First-principles data

## Fe5Co (Cmmm), (110) surface, ending in Fe over Fe, Fe and Co and, on the other side, ending in Fe over Fe and Co
r²SCAN results
mean surface energy: 2.67 J/m²
mean tensile surface stress averaged over directions: 2.2 N/m